Within DFT-r2SCAN, the lanthanum nickel palladium carbide La2NiPdC [#123] is found to have a bulk modulus of 98 GPa.